Simulation summary

According to r2SCAN, Cd$_4$Zn$_4$SeO$_7$ in Cm (closely spaced dopants) has a shortest distance between the two Se atoms of 3.465 Å.